{"compound": "As2 Ge2 Nb1 Ti1", "space_group": "P4mm", "method": "r²SCAN", "energy of formation [eV/atom]": -0.6}
{"compound": "In1 Se3", "space_group": "P1", "method": "r2SCAN+rVV10", "energy of formation [eV/atom]": -0.4}